Calculated properties

r2SCAN meta-GGA predicts that Ti3N2O [C2/m] has a mean N-site bond distance (CN = 6) of 2.087 Å.